Computed values

We ran r²SCAN on Ti3Sm2BaO10 in Cmcm and found that its K/μ is 2.10, its longitudinal elastic wave velocity (vl) is 6.37 km/s, its sound velocity vT (shear mode) is 3.44 km/s, its mean sound velocity vm is 3.84 km/s, its Debye temperature (ΘD) is 486 K and its κL,min is 1.3 W/m·K.
We ran r²SCAN on Zn6PdTi in P4/mmm (remark: metallic, and in good metals electrons carry most of the heat) and found that its K/μ is 2.07, its longitudinal elastic wave velocity (vl) is 4.99 km/s, its sound velocity vT (shear mode) is 2.71 km/s, its mean sound velocity vm is 3.02 km/s, its Debye temperature (ΘD) is 372 K and its κL,min is 0.99 W/m·K.
We ran r²SCAN on ordered Y3PTe0.5Se1.5 in C2/m (remark: metallic, and in good metals electrons carry most of the heat) and found that its K/μ is 1.60, its longitudinal elastic wave velocity (vl) is 5.14 km/s, its sound velocity vT (shear mode) is 3.00 km/s, its mean sound velocity vm is 3.32 km/s, its Debye temperature (ΘD) is 340 K and its κL,min is 0.73 W/m·K.
We ran r²SCAN on Al2PdIrNi2Ti2 in P-4m2 (remark: metallic, and in good metals electrons carry most of the heat) and found that its K/μ is 3.65, its longitudinal elastic wave velocity (vl) is 5.50 km/s, its sound velocity vT (shear mode) is 2.46 km/s, its mean sound velocity vm is 2.78 km/s, its Debye temperature (ΘD) is 346 K and its κL,min is 1.0 W/m·K.